DFT results

LiLaSb$_2$ (space group No. 129) by r2SCAN => net magnetization 0.00 μB per atom
Ba$_2$TaSbO$_6$ (space group No. 146) by r2SCAN => density 6.91 g/cm3, ΔE vs. competing phases 110 meV per atom, cohesive energy per atom 5.90 eV atom⁻¹
YScN2 (space group P-4m2) by PET-OMat-S+D3(BJ) (machine-learned potential) => ΔE$_f$ -1.67 eV atom⁻¹
Li$_2$VCl$_4$ (space group No. 74) by r2SCAN+U => density 2.44 g/cm3, ΔE vs. competing phases 1 meV per atom
SrSnN2 (space group I-42d) by r2SCAN => density 5.72 g/cm3, ΔE vs. competing phases 0 meV per atom, cohesive energy per atom 4.15 eV atom⁻¹
Mo$_2$Al (space group No. 139) by r2SCAN => ΔE$_f$ -0.17 eV atom⁻¹
Cs$_2$CrBr$_4$ (space group No. 123) by r2SCAN+U => highest magnetic moment on any atom 3.54 μB, magnetization 0.00 T, energy of the lowest non-ferromagnetic order relative to the ferromagnetic state -5 meV per magnetic atom
Cu$_2$ZnSnS$_4$ (space group No. 82) by r2SCANh => calculated E$_{LUMO}$ − E$_{HOMO}$ 0.968 eV
MgCoFe4O8 (space group F-43m), start: HSE06 by G0W0@HSE06 => HSE06+G0W0 band gap 2.59 eV, smallest direct QP gap between same-spin bands from one-shot GW on HSE06 3.75 eV, spin splitting of the conduction band edge (HSE06+G0W0) 2.18 eV, valence band edge spin splitting (HSE06+G0W0) 1.16 eV
TaVC (space group No. 156) by LDA => ΔE$_f$ -0.52 eV atom⁻¹
LaFe2AsF4 (space group C2) by r2SCAN+U => volume 19.1 Å3/atom
antifluorite Mg$_2$Si by PBEsol => bulk modulus B$_0$ 57 GPa; vs observed: bulk modulus 57 GPa
ordered AlAs$_{0.25}$P$_{0.75}$ (space group No. 215) by PBEsol (remark: doubtful) => mean high-frequency relative permittivity 8.605, long-wavelength index of refraction (isotropic average) 2.933
SnPt2S6 (space group P-31m), sheet, 2 layers by r2SCAN+D3(BJ) => cleaving energy 0.33 J m⁻²
Ba$_4$TiSiO$_8$ (space group No. 22) by r2SCAN => volume 51.6 Å3/atom
Na$_2$TaIrSb$_2$ (space group No. 115) by r2SCAN+rVV10 => volume 22.4 Å3/atom
La$_2$NF (space group No. 166) by r2SCAN => density 7.00 g/cm3, ΔE vs. competing phases 60 meV per atom, DOS(E$_F$) 0.31 per eV per atom
Cr$_4$AlPbC$_2$ (space group No. 187) by PET-OMat-S (machine-learned potential) => ΔE$_f$ 0.05 eV atom⁻¹
LiPbF$_3$ (space group No. 221), on the lattice of LiBaF3 by PBEsol => lowest zone-centre optic mode frequency (negative when imaginary) -117.0 cm-1
CaEuOTe (space group P4/nmm) by r2SCAN => volume 24.1 Å3/atom
ZnFeMoO$_4$ (space group No. 74), double counting: following, kelvin: 600 by PBEsol+DMFT at 600 K, paramagnetic => largest screened local moment along one axis from paramagnetic DMFT 4.8 μB, largest unscreened (instantaneous) local moment along one axis within DMFT 4.78 μB
GaAlNAs (space group No. 156) by r2SCAN => volume 16.5 Å3/atom
Hg(IO$_3$)$_2$ (space group No. 143) by PET-MAD, harmonic (on a structure that the potential relaxed and DFT didn't) => frequency of the softest zone-centre optic mode with a machine-learning interatomic potential (negative when imaginary) 35 cm-1, maximum phonon frequency at Γ from a machine-learned interatomic potential (no NAC) 766 cm-1, lowest cell-doubling zone-boundary phonon frequency (MLIP, imaginary modes shown as negative) 27 cm-1, imaginary soft-mode frequency from an ML potential (most negative value, 0 if none) 0 cm-1, highest phonon wavenumber calculated with a machine-learning force field 775 cm-1, first moment of the normalised phonon DOS from a machine-learned potential 309 cm-1
LiBaF3 (space group Pm-3m) by PBEsol => lowest zone-centre optic mode frequency (negative when imaginary) 128.7 cm-1, κ$_l$,avg (300 K) 2.762 W/m·K, mean κ$_{lat}$ of the monoisotopic crystal at room temperature 2.771 W/m·K